Computed values

| Crystal | Space group | Functional | Phonon free energy F_ph(50 K) [meV/atom] | Phonon free energy F_ph(100 K) [meV/atom] | Phonon free energy F_ph(200 K) [meV/atom] | Phonon free energy F_ph(298 K) [meV/atom] | Phonon free energy F_ph(600 K) [meV/atom] | Phonon free energy F_ph(1000 K) [meV/atom] |
|---|---|---|---|---|---|---|---|---|
| AlLa3MnSe7 | P6_3 | r2SCAN+rVV10 | 26 | 21 | -3 | -37 | -186 | -444 |
| UO2(H2PO2)2·H2O | P21/c | r2SCAN+rVV10 | 152 | 150 | 141 | 126 | 56 | -82 |
| yttrium cyanamide (Y2(CN2)3) | R-3c | r²SCAN | 108 | 106 | 97 | 81 | 2 | -151 |
| AsCaMgPSr | Cmc2_1 | r2SCAN+rVV10 | 33 | 30 | 13 | -16 | -144 | -374 |
| Rb5Au3O2 | Pbam | r2SCAN+rVV10 | 20 | 10 | -24 | -69 | -251 | -552 |
| zinc-blende InAs | F-43m | r2SCAN+rVV10 | 26 | 21 | -3 | -38 | -187 | -445 |
| La2O4SeSi | Pbcm | r²SCAN | 65 | 62 | 50 | 29 | -70 | -256 |
| B4CeClH2O8 | Cc | r2SCAN+U | 136 | 135 | 130 | 119 | 60 | -65 |
| FeCoP | Pnma | r²SCAN | 51 | 50 | 40 | 22 | -75 | -260 |
| Ag2Se3Si | P2_1/c | r²SCAN | 27 | 19 | -8 | -46 | -205 | -476 |
| Ni2Zn3Si | Fd-3m | r²SCAN | 35 | 32 | 15 | -13 | -140 | -366 |
| CRu3Zr | Pm-3m | r²SCAN | 48 | 46 | 33 | 11 | -98 | -299 |